We ran optB88-vdW on the cesium lutetium cadmium telluride CsLuCdTe3 (#63) and found that its conventional cell volume is 894.4 Å³ and its number of formula units Z is 4.

We ran r2SCAN on intermetallic WMo2 (#69) and found that its conventional cell volume (12 atoms) is 189.4 Å³ and its volume per atom is 15.79 Å³.

We ran MACE-MPA-0+D3(BJ) (machine-learned potential) on Sr4AsBiO (#107) and found that its conventional cell volume is 406.8 Å³, its number of formula units Z is 2 and its volume per atom is 29.06 Å³.

We ran SevenNet-l3i5 (machine-learned potential) on the thallium palladium mercury chloride Tl2PdHgCl6 (#12) and found that its conventional cell volume is 654.2 Å³ and its number of formula units Z is 2.